Q: What does r²SCAN give for rubidium lithium rhodium fluoride (Rb₂LiRhF₆) (space group Fm3̄m)?
A: The formation energy from the elements is -2.7 eV per atom.

Q: What does GGA-PBEsol give for calcium manganese sulfide (Ca₂MnS₃) (space group C2/m)?
A: The cell volume per atom is 20 A^3/atom.

Task: estimate the r2SCAN+rVV10 result for cobalt manganese selenide (CoMnSe₂) (space group P4̄m2).
Answer: B/G 1.58, longitudinal speed of sound 2.90 km s⁻¹, vt 1.70 km s⁻¹, Debye-averaged speed of sound 1.88 km s⁻¹, θD 200 K and minimum lattice thermal conductivity 0.45 W/(m K)

Task: estimate the HSE result for manganese titanium sulfide (Mn₂TiS₄) (space group C2/m).
Answer: calculated smallest valence-to-conduction band separation at the same k-point 0.73 eV

Task: estimate the PET-OMat-S (machine-learned potential) result for nickel rhodium fluoride (NiRhF₆) (space group P3̄).
Answer: Hill shear modulus 29.57 GPa, Hill-averaged Young's modulus 69.72 GPa, maximum phonon frequency at Γ (simulation cell) 601.2 cm⁻¹, configurational energy (R3̄ ordering taken as zero) 98.25 meV/atom, ν_VRH 0.179 and longitudinal sound velocity vl (polycrystalline) 4.066 km s⁻¹

Q: What does r2SCAN+rVV10 give for Cu(IO3)2·2H2O (space group P21/c) (at 300 K)?
A: The median mean free path Λ of thermal energy carriers is 15 nm, the median speed of heat-carrying phonons is 2.2 km s⁻¹ and the median relaxation time τ of the heat carriers is 7.0 ps.

Task: estimate the r2SCAN+rVV10 result for S1 Se1 Sn3 Te1 (space group P2₁/m).
Answer: effective mass of holes in the b direction 0.14 m_0, hole band mass in a direction inclined at 10° to [100] 0.27 m_0 and mh* (10° from c*) 2.3 m_0

Task: estimate the the bands' velocities (r2SCAN, with PBEsol's spin-orbit correction) result for calcium platinum boride (CaPt₂B) (space group P6₂22) (spin-orbit: if heavy).
Answer: intraband plasma energy at the r2SCAN level 3.17 eV

Q: What does r²SCAN give for the (210) surface of titanium iridium silicide (TiIrSi) (space group Pnma) (top layer Si, then Ti)?
A: The directionally averaged tensile surface stress is 2.4 N/m.

Q: What does r²SCAN give for YCrAl₅ intermetallic (space group P4/mmm)?
A: The C11 is 170 GPa, the C12 is 12.4 GPa, the C13 is 51.3 GPa, the C33 is 157 GPa, the C44 is 78.3 GPa and the C66 is 44.1 GPa.

Q: What does LDA give for Ta2SiB (space group P63/mmc)?
A: The formation energy from the elements is -0.6 eV per atom.

Q: What does r²SCAN give for FeCo₄Zn₂ intermetallic (space group Cmmm)?
A: The number of 3d electrons per iron atom in filled states is 6.7, the occupied Fe 3d band centre relative to EF is -3.33 eV, the number of 3d electrons per cobalt atom in filled states is 7.8, the occupied Co 3d band centre relative to EF is -2.98 eV, the number of 3d electrons per zinc atom in filled states is 10 and the occupied Zn 3d band centre relative to EF is -7.45 eV.

Q: What does r2SCAN+U+rVV10 and HSE06 give for cobalt tungsten chloride (CoW₂Cl₁₀) (space group Cc)?
A: The C46 is 1.5 GPa.

Q: What does HSE give for neutral antisite Ga on the Y sublattice (next to 4 Cu, 1 Ga and 3 Zn) in Y₄Cu₂ZnGa intermetallic (space group R3̄m) (supercell size: 32 atoms, reference: pure elements) (remark: doubtful: it includes the strain energy of another functional's geometry)?
A: The E_f is 0.7 eV.

Task: estimate the r²SCAN result for niobium manganese phosphide (NbMnP) (space group P6̄2m).
Answer: real part of the dielectric function at 633 nm 1.7 and dielectric loss factor ε″ at 633 nm wavelength 26

Q: What does HSE give for a native O interstitial in amorphous In–Ga–Zn–O (14.3 at.% In, 14.3 at.% Ga, 14.3 at.% Zn and 57.1 at.% O) (mean across sites) (remark: this method missed its lab check; a learned potential made the glass; often inside a band)?
A: The vertical defect level above Ev, charge state +1 to 0 is 3.09 eV, the vertical defect level below Ec, charge state +1 to 0 is -0.40 eV, the vertical defect level above Ev, charge state -1 to -2 is 3.25 eV and the vertical defect level below Ec, charge state -1 to -2 is -0.56 eV.

Task: estimate the HSE06 with spin–orbit coupling result for hole-type charge carriers in orthorhombic cobalt diantimonide.
Answer: thermoelectric power at 900 K and a carrier density of 1e+18 cm⁻³ -1 μV K⁻¹, thermoelectric power at 900 K and a carrier density of 1e+19 cm⁻³ -1 μV K⁻¹, thermoelectric power at 900 K and a carrier density of 1e+20 cm⁻³ -1 μV K⁻¹ and thermoelectric power at 900 K and a carrier density of 1e+21 cm⁻³ 1 μV K⁻¹

Q: What does r2SCAN+rVV10 give for barium praseodymium uranium arsenide (Ba₃Pr₂UAs₆) (space group C2/m)?
A: The effective mass of electrons along the crystallographic b axis is 11 m_0, the electron effective mass along a direction 3° from [100] is 13 m_0 and the effective electron mass at 3° to the ab-plane normal is 20 m_0.

Q: What does HISS give for the (100) surface of CaCu₂Al₂ intermetallic (space group I4/mmm) (d_slab = 8.3 Å)?
A: The electron work function is 3.8 eV.

Q: What does r²SCAN give for Au₂InGa₂ intermetallic (space group P2₁/m)?
A: The unscreened free-carrier plasma energy ħω_p is 5.84 eV, the smallest eigenvalue of the unscreened plasma frequency tensor is 4.93 eV, the lowest plasmon energy ħω_pl is 12.49 eV, the Q_LSP (−ε′/ε″) at 633 nm is 0.72, the αs (opaque sample) is 24 % and the fraction of daylight transmitted by a 10-nm-thick film is 16 %.

Q: What does r2SCAN+rVV10 give for Ba6 Bi1 I3 Po2 (space group C2/m)?
A: The number of 5p electrons per barium atom in filled states is 6.0, the occupied Ba 5p band centre relative to EF is -15.09 eV, the number of 6s electrons per bismuth atom in filled states is 1.8, the occupied Bi 6s band centre relative to EF is -10.57 eV, the number of 6p electrons per bismuth atom in filled states is 5.0 and the occupied Bi 6p band centre relative to EF is -2.05 eV.

Q: What does r2SCAN+rVV10 give for CrSb2S6 (space group C2/m)?
A: The average Bader volume of Cr is 9.7 Å³, the average Bader volume of Sb is 15.9 Å³ and the average Bader volume of S is 25.8 Å³.

Q: What does r2SCAN+rVV10 give for lanthanum tin bismuth selenide (La₄SnBi₂Se) (space group P2/m)?
A: The CIELAB lightness is 65, the redness (a*) is 0.00, the b* value is -2 and the metric chroma C*ab is 2.

Q: What does r2SCAN with spin–orbit coupling give for cobalt gold antimonide (CoAuSb₂) (space group P3̄m1)?
A: The local orbital moment on Au for spin quantisation along the c axis is 0.007 Bohr magnetons and the orbital moment per Au atom (M ∥ a) is 0.010 Bohr magnetons.